DFT results

We ran PBEsol on kyawthuite (SbBiO4) and found that its lowest optical phonon at the zone centre (negative if imaginary) is 76.52 cm⁻¹.
We ran HSE06 on a B_i[0] center in ordered W0.5Mo0.5CuAl4 [P312] (36-site supercell, all Δμ = 0 relative to the elemental phases) (remark: doubtful: it includes the strain energy of another functional's geometry) and found that its formation energy is 0.36 eV.
When LiCuZnSiS4 [P-42_1m] is calculated with r2SCAN, the shear modulus is 30 GPa and the Young's modulus is 77 GPa.
We ran r2SCAN on monoclinic gallia and found that its band gap's slope at 300 K (by vibrations at a fixed lattice) is -0.64 meV/K, its band gap's zero point shift (by vibrations at a fixed lattice) is -480 meV and its band gap's shift at 300 K (by vibrations at a fixed lattice) is -579 meV.
When C4H6BCrF5N2 [C2/c] is calculated with r2SCAN+rVV10, the field gradient Vzz (Cr) is 2.94 ×10²¹ V/m², the field gradient's asymmetry (Cr) is 0.66, the quadrupole coupling size (Cr) is 10.7 MHz, the highest NQR line (Cr) is 5.72 MHz, the field gradient Vzz (B) is -0.29 ×10²¹ V/m² and the field gradient's asymmetry (B) is 0.90.
When ScZr2AuN [P4/mmm] is calculated with r2SCAN, the absorption of a small sphere in water (400 to 700 nm) is 15 μm²/μm³ and the absorption of a small sphere in water (700 to 1350 nm) is 5.0 μm²/μm³.
When PuSbO4(OH)2 [P-1] is calculated with r2SCAN, the calculated least direct gap is 1.11 eV and the calculated band gap with spin-orbit coupling is 0.88 eV.
When Ba2Pd2Sn [C2/c] is calculated with r2SCAN, the interband ε2 (3 eV) is 8.0 and the interband ε2 (5 eV) is 5.5.
When Sr2Re6S11 [R-3c] is calculated with r2SCAN + spin-orbit coupling, the valence spin splitting is 0.00 meV, the valence spin splitting coefficient α is 0.00 eV Å, the conduction spin splitting is 0.00 meV and the conduction spin splitting coefficient α is 0.00 eV Å.
When TlPrTe2 [R-3m] is calculated with r2SCAN+rVV10, the shear modulus is 20.0 GPa, the Young's modulus is 50.1 GPa, the Poisson ratio is 0.25, the density is 6.86 g/cm³, the hydrostatic bulk modulus is 33.6 GPa and the universal anisotropy index is 1.7. Experiment gives it a density of 6.76 g/cm³ (α-NaFeO2 type, X-ray density).
When NbMo2Au2 [I4/mmm] is calculated with vdW-DF-cx, the volume is 16.4 Å³ per atom.
When CaMn(HAsO4)2·2H2O [P-1] is calculated with r2SCAN+U+rVV10, the electrons per atom (filled shells, As 4p) is 1.2, the band centre from the valence band top (filled shells, As 4p) is -5.99 eV, the electrons per atom (filled shells, O 2p) is 5.0 and the band centre from the valence band top (filled shells, O 2p) is -4.05 eV.